Bi substituting for Sn in ScPt9Sn2 (P4/mmm) (1 in 4) was studied in r2SCAN meta-GGA, where its electronic DOS in a window of about ±0.4 eV centered on the Fermi energy equals 0.410 states/eV per atom. Ca2IrH5 (I4mm) (on the lattice of Sr2IrH5) was studied in N12-SX, where its lowest ω_opt(Γ) (< 0 if imaginary) equals 106.4 cm^-1. Co5 Ir6 V1 (Immm) was studied in r2SCAN meta-GGA, where its Fermi-level density of states equals 0.76 per eV per atom. Mg1 O6 Sn1 Y2 (R3) was studied in r2SCAN meta-GGA, where its maximum Pockels coefficient r_max equals 2.21 pm/V, its maximum electro-optic figure of merit n³r equals 16.8 pm/V and its highest n³r normalized by the relative permittivity in the field direction equals 1.22 pm/V. Within r2SCAN meta-GGA, Mo8 Ta3 W1 (Immm) is found to have an unscreened free-carrier plasma energy ħω_p of 6.41 eV, an unscreened plasma energy (minimum over polarisation directions) of 6.18 eV, a lowest bulk plasmon energy of 10.83 eV, a negative of the ratio of the real to the imaginary part of the permittivity at 633 nm of 0.02, a solar absorptance αs (opaque) of 35 % and a visible light transmission (VLT) through a 10 nm film of 17 %. Within r2SCAN meta-GGA, SnSb2O6 (C2/c) is found to have a mean interatomic distance between antimony and its 6 nearest neighbouring atoms of 2.007 angstrom. Co1 Ir3 (I4/mmm) was studied in r2SCAN meta-GGA, where its DOS at EF with SOC equals 0.76 per eV per atom and its cohesive energy including spin-orbit coupling equals 5.95 eV/atom. A Sn_Ga center in Ga1 Mg3 (Pmmn) (1-in-8 replacement) was studied in r2SCAN meta-GGA, where its electronic DOS in a window of about ±0.4 eV centered on the Fermi energy equals 0.382 states/eV per atom. Ni3 Pt2 Ti4 (C2/m) was studied in r2SCAN meta-GGA, where its net spin moment equals 0.0 μB per atom. Within r2SCAN shifted to the HSE06 gap, α-Tb2S3 is found to have a n∞ of 2.65, an ε_inf of 7.02, a n(589 nm) of 2.88, a zero-frequency electronic birefringence Δn(0) of 0.035, a birefringence value (Δn) at λ = 589 nm of 0.044 and an optical absorption edge at 1 μm⁻¹ (direct transitions only) of 2.09 eV. Cu1 F3 Fr1 (I4/mcm) was studied in r2SCAN meta-GGA, where its zz component of the Fr electric-field-gradient tensor in its principal axis system equals 7.25 ×10²¹ V/m², its asymmetry parameter of the electric field gradient at Fr equals 0.00, its zz component of the Cu electric-field-gradient tensor in its principal axis system equals -12.3 ×10²¹ V/m², its asymmetry parameter of the electric field gradient at Cu equals 0.17, its Cu NQCC (absolute value) equals 65.5 MHz and its highest-frequency Cu NQR line equals 32.9 MHz. spinel CdIn2O4 (Fd-3m) (on the r2SCAN structure) was studied in QSGW, where its theoretical Eg equals 4.1 eV. A S_Zn center in ordered Cd0.5Zn0.5S (P-4m2) was studied in DD-RSH-CAM, where its (0/-1) thermodynamic transition level above the valence band edge equals 2.20 eV, its (0/-1) thermodynamic transition level below the conduction band edge equals 0.95 eV, its (-1/-2) thermodynamic transition level above the valence band edge equals 2.29 eV and its (-1/-2) thermodynamic transition level below the conduction band edge equals 0.87 eV. tetragonal Ga2AsP(100) [zincblende (110)] with a hexagonal Ti3Se4(10-10) overlayer was studied in r2SCAN+rVV10 (remark: this method failed a lab check: work of separation), where its work of separation W_sep equals 1.12 J m-2. Within r2SCAN meta-GGA, Ba2DyReO6 (Fm-3m) (remark: 4f levels left out) is found to have a DOS at EF with SOC of 0.29 per eV per atom. Within diffusion Monte Carlo on cohesion (with LDA's fixed nodes), Cs1 H1 O4 Se1 (P21/c) is found to have a DMC cohesive energy of 3.61 eV/atom. Mg1 Sr1 Zn2 (Pnma) was studied in r2SCAN meta-GGA, where its (ρλ)_max (worst transport axis) equals 24.4 ×10⁻¹⁶ Ω m². Within SOGGA11, chalcopyrite CuBSe2 ((001) biaxial strain, ε = -1.5%) is found to have an energy at which optical absorption first reaches 10 per micrometre of 2.394 eV, a spectral reflectance at 589 nm of 36.04 %, a n(589 nm) of 4.002, an absorption index k at 589 nm of 0.100, a n(193 nm) of 2.568 and an absorption index k at 193 nm of 2.183. Al1 La6 Sb2 (P-62m) was studied in r2SCAN+rVV10, where its (ρλ)_max (worst transport axis) equals 81.7 ×10⁻¹⁶ Ω m² and its current spin polarization equals 40 %. ordered CsSb0.5As0.5 (Imm2) was studied in r2SCAN+rVV10 shifted to the HSE06 gap, where its theoretical absorption onset relative to the band gap equals 0.23 eV, its optical absorption edge at 10 μm⁻¹ (direct transitions only) equals 2.60 eV, its direct absorption coefficient at 589 nm equals 2.3 per μm and its ideal solar cell efficiency for a 0.5 μm thick absorber with direct absorption only equals 13.0 %. Within r2SCAN meta-GGA, La2 Pd1 Zn7 (P-4m2) is found to have a volume-normalized absorption cross section of a small nanosphere in water (400–700 nm) of 25 μm²/μm³ and a volume-normalized absorption cross section of a small nanosphere in water (700–1350 nm) of 4.2 μm²/μm³. Within r2SCAN meta-GGA, MgZrPt (Pnma) is found to have a CIE 1976 lightness of 72, a CIE 1976 a* coordinate of 2, a b* (CIELAB color) of -1 and a CIELAB chroma C* of 3. Mn3SiO4F2 (Pnma) (at 300 K) was studied in r2SCAN+U, where its third-order force as a percentage of the second-order force for classical thermal displacements equals 16, its four-phonon percentage of the total scattering rate of heat-carrying phonons equals 8 and its percentage contribution of tunneling to thermal conductivity equals 17. Fm-3m Al(100) on P4/nmm WO3(001) was studied in r2SCAN+rVV10, where its shortest distance across the interface equals 1.77 angstrom and its potential step due to the interface dipole equals -1.52 eV. Within MACE-MPA-0 (machine-learned potential), HfMoN2 (P4/mmm) is found to have a formation energy of -1.0 eV/atom. Within r2SCAN meta-GGA, CsBeF3 (Pnma) is found to have a C44 of 0.2 GPa, a C55 of 7.3 GPa and a C66 of 23.5 GPa. MgYScPt2 (I-4m2) (+1.5% biaxial strain in the (001) plane, other dimensions held) was studied in optB88-vdW, where its electronic DOS in a window of about ±0.2 eV centered on the Fermi energy equals 0.747 states/eV per atom. Ca1 Ni2 Si1 (Pmmn) (in the BaNi2Si lattice) was studied in PET-OMat-S (machine-learned potential) (remark: without LO-TO splitting), where its highest Γ-point phonon frequency equals 360 cm^-1. O14 P4 V3 Zn1 (P21/c) was studied in r2SCAN+U, where its mean Bader charge on zinc atoms equals 1.47 e, its mean Bader charge on vanadium atoms equals 1.58 e, its mean Bader charge on phosphorus atoms equals 3.88 e and its mean Bader charge on oxygen atoms equals -1.55 e. Within r2SCAN meta-GGA, B1 La2 Pt5 (I4mm) is found to have a CIE 1976 lightness of 78, a CIE 1976 a* coordinate of -2, a b* (CIELAB color) of 9 and a CIELAB chroma C* of 9. N3 Si1 Ti4 (P-3m1) was studied in r2SCAN with the coupling to phonons, where its electronic heat capacity coefficient γel (r2SCAN functional) equals 11.06 mJ/(mol K²). F 1s in F4 Pd1 (Fdd2) (reference: LiF, in space group 225) was studied in r2SCAN meta-GGA, where its XPS chemical shift equals 0.22 eV, its initial-state contribution to the core-level shift equals 2.73 eV and its final-state contribution to the core-level shift equals -2.51 eV.